| crystal | method | remark | refractive index (1550 nm) |
|---|---|---|---|
| a-Se0.87Ge0.13 | r2SCAN with HSE06's shift | a learned potential made the glass | 2.506 |
| a-Se0.55Si0.36Te0.09 | r2SCAN with HSE06's shift | a learned potential made the glass | 2.230 |
| a-Se0.4Ge0.24Te0.21Sb0.15 | r2SCAN with HSE06's shift | a learned potential made the glass | 3.350 |
| a-Ge0.37Te0.3As0.28Sb0.05 | r2SCAN with HSE06's shift | a learned potential made the glass | 4.713 |
| amorphous Si18Ge13Se47Te22 | r2SCAN with HSE06's shift | a learned potential made the glass | 2.754 |
| a-Ge0.46Se0.31Ga0.12Sb0.11 | r2SCAN with HSE06's shift | a learned potential made the glass | 4.309 |
| amorphous As19Ge17Se59S5 | r2SCAN with HSE06's shift | a learned potential made the glass | 2.592 |
| a-Se0.53Si0.47 | r2SCAN with HSE06's shift | a learned potential made the glass | 2.454 |
| a-Te0.81As0.19 | r2SCAN with HSE06's shift | - | 4.679 |
| a-Te0.31Ge0.29S0.24Se0.16 | r2SCAN with HSE06's shift | a learned potential made the glass | 3.079 |
| a-Ge0.49Se0.39Sb0.12 | r2SCAN with HSE06's shift | a learned potential made the glass | 4.124 |
| a-Ge0.35Se0.35Te0.3 | r2SCAN with HSE06's shift | a learned potential made the glass | 3.393 |